First-principles data

rhombohedral Au$_2$SbAs (R$\bar{3}$m, rhombohedral) by DFT (r2SCAN) → permittivity at 633 nm (ε1) -24, permittivity at 633 nm (ε2) 17